Computed values

1. Zn4GeSiO8 [I-4], uniaxial [001] strain of +0.75%: PBEsol atomic volume 11.7 Å³ per atom
2. ReC2 [P63/mmc]: PET-OMat-S (machine-learned potential) lowest optical phonon frequency at Γ (imaginary shown as negative) -88.53 1/cm
3. InGa5B2O12 [P21/m]: r2SCAN theoretical density 5.87 g/cm3, energy above the convex hull of competing phases 44 meV/atom, cohesion energy 5.31 eV/atom
4. ceria (CeO2) [Fm-3m], at 2 GPa: PBEsol lattice parameter a 5.380 angstrom, theoretical density 7.343 g/cm3, average nearest-neighbour interatomic distance 2.329 angstrom, d_min(Ce–first shell) 2.329 angstrom, maximum distance from Ce to its first-shell neighbors 2.329 angstrom, relative volume change -1.002 % [expt.: CeO2 (Fm-3m) at ambient pressure: density = 7132 kg/m³ (296 K); CeO2 (fluorite, Fm-3m) at ambient pressure: a = 5.41 Å (X-ray diffraction)]
5. YPt4Al4 [P63/mmc]: r2SCAN atomic volume 17.2 Å³ per atom
6. Na2Li2SrP2 [R-3m]: HSE06 calculated minimum direct band gap 1.95 eV
7. Pt3S2Br2 [Immm]: HSE06+D3 heat of formation -0.45 eV/atom
8. LaNiBi2 [P4/nmm], (100) facet, treated as non-magnetic: r2SCAN surface energy 0.75 J/m²
9. FeNiB2 [Pmc21]: PBE rigidity modulus 144 GPa, tensile modulus 372 GPa
10. Li3B2Cl9 [P-1]: r²SCAN+rVV10 theoretical density 2.00 g/cm3, energy above the convex hull of competing phases 26 meV/atom, cohesion energy 3.65 eV/atom
11. TiTaRu2 [P4/mmm]: MS2 density of states N(E) averaged over approximately EF ± 0.2 eV 0.682 states/eV per atom, average Fermi velocity 3.142 10⁵ m/s
12. Cs3P2 [R-3m]: the learned potential PET-MAD, at its own relaxed structure and not DFT's MLIP equilibrium volume V0 52.62 Å³ per atom, E_form (relaxed and evaluated with an ML potential) -0.372 eV/atom, energy above hull after MLIP-only relaxation 114 meV/atom